Simulation summary

Q: What does rev-vdW-DF2 give for Ti2CCl2 MXene?
A: The total magnetic moment per atom is 0.00 μB per atom.

Q: What does DFT (r2SCAN) give for LiPSe2 [Pc, no. 7]?
A: The density is 3.78 g/cc and the atomization energy per atom is 3.09 eV/atom.